Simulation summary

Task: estimate the r2SCAN meta-GGA result for Ti3TaZn2 intermetallic [Pmmm].
Answer: d(log moment)/d(log volume) 2.36 and bulk modulus 123 GPa

Q: What does r2SCAN meta-GGA give for Cr5GeB2 [I4/mcm] (remark: metallic, and in good metals electrons carry most of the heat)?
A: The K/G is 1.11, the speed of longitudinal sound waves is 7.11 km s⁻¹, the S-wave velocity VS is 4.55 km s⁻¹, the average sound velocity is 5.00 km s⁻¹, the Debye temperature θD is 670 K and the minimum lattice thermal conductivity κ_min is 1.8 W/(m·K).